1. Nb3I7Cl (P3m1): r2SCAN+rVV10 cell volume V 341.6 Å³, number of formula units Z 1, volume per atom 31.05 Å³
2. Ba2HgAuAs2 (P-6m2, hexagonal): r²SCAN unit-cell volume (Z = 1) 174.2 Å³, volume per atom 29.03 Å³
3. GaAlNSb (Pmn2_1, orthorhombic): r2SCAN+D3(BJ) (remark: doubtful: the cell's symmetry or starting geometry may have kept it from a lower structure) conventional cell volume (Z = 2) 149.4 Å³, volume per atom 18.67 Å³
4. ZnGeS2 (P3m1, trigonal): DFT-LDA cell volume 76.74 Å³, number of formula units Z 1
5. SrCu4Sb2 (R-3m, rhombohedral): r²SCAN unit cell volume (hexagonal axes) 407.6 Å³, number of formula units Z 3
6. zircon-type lutetium orthovanadate (I4_1/amd, tetragonal): PET-MAD-S 1.6 (machine-learned potential) volume of the unit cell 305.8 Å³, number of formula units Z 4
7. B19 MoRh: r²SCAN volume of the unit cell 57.92 Å³, number of formula units Z 2
8. GaAlO3 (Pm-3m, cubic): r2SCAN+rVV10 conventional cell volume 47.22 Å³, number of formula units Z 1
9. MgCdTe2 (P4/mmm, tetragonal): PET-OMAD-S (machine-learned potential) cell volume (4 atoms) 105.5 Å³
10. CoCu2Al2 (Imm2): PET-OMat-S (machine-learned potential) unit-cell volume 126.8 Å³, number of atoms in the cell 10
11. cubic perovskite cesium tin tribromide: r²SCAN cell volume V (5 atoms) 197.0 Å³, volume per atom 39.41 Å³
12. ZnTaWO6 (Cmmm): r²SCAN volume of the unit cell (Z = 4) 401.4 Å³, volume per atom 11.15 Å³
13. ThC (Cm): r²SCAN unit-cell volume (20 atoms) 384.6 Å³
14. Al(H2PO2)3 (C2/c, monoclinic): r²SCAN cell volume (Z = 4) 700.2 Å³, volume per atom 10.94 Å³
15. Cu3NO4 (P-3m1, trigonal): r2SCAN+D3(BJ) conventional cell volume (16 atoms) 157.5 Å³
16. Sc2MgZnSi2 (Immm): r²SCAN unit-cell volume 214.9 Å³, number of formula units Z 2
17. Be2PN3 (Cmc2_1, orthorhombic): HSE unit cell volume 185.3 Å³, number of atoms in the cell 24, volume per atom 7.720 Å³
18. hafnium titanate (P-4m2, tetragonal): PET-OMat-S (machine-learned potential) unit cell volume 64.28 Å³, number of atoms in the cell 6
19. rock-salt cesium fluoride (Fm-3m, cubic): GGA-PBEsol volume of the conventional unit cell 210.0 Å³, number of atoms in the cell 8, volume per atom 26.25 Å³
20. NaLi3H4 (Cmmm, orthorhombic): r2SCANh unit cell volume 152.5 Å³, number of atoms in the cell 16, volume per atom 9.530 Å³
21. Ca6SiGeO2 (Imm2, orthorhombic): GGA-PBE cell volume (20 atoms) 424.9 Å³
22. InGa2NAs2 (Imm2, orthorhombic): r2SCAN+SOC volume of the unit cell 239.9 Å³, number of formula units Z 2
23. LiH5TeO6 (P1, triclinic): r2SCAN+rVV10 unit cell volume (Z = 1) 114.3 Å³
24. Cd3N (P-6m2, hexagonal): GGA-PBEsol cell volume V (4 atoms) 69.93 Å³, volume per atom 17.48 Å³
25. V3CuN (Pm-3m, cubic): DFT-LDA unit-cell volume (5 atoms) 55.95 Å³
26. In2GaAsP2 (I-4m2): SOGGA conventional cell volume (12 atoms) 289.6 Å³, volume per atom 24.13 Å³
27. Rb4AlInGa4 (Imm2, orthorhombic): PET-OMat-S (machine-learned potential) unit cell volume 656.7 Å³, number of formula units Z 2, volume per atom 32.83 Å³
28. SiWO5 (Amm2, orthorhombic): GGA-PBEsol unit cell volume (Z = 2) 159.0 Å³
29. LaCI (C2/m): r2SCAN+rVV10 conventional cell volume (Z = 4) 340.6 Å³
30. sulphur (P3_121, trigonal): DFT-LDA (remark: doubtful: it relaxed to a cell whose proportions differ from the given one's by over 8%) unit-cell volume (3 atoms) 62.21 Å³, volume per atom 20.74 Å³
31. bismuth oxysulfide (I4/mmm, tetragonal): PET-OMat-S (machine-learned potential) cell volume V (10 atoms) 181.1 Å³, volume per atom 18.11 Å³
32. orthorhombic Sr2ScGaO5: r²SCAN unit cell volume (Z = 4) 510.1 Å³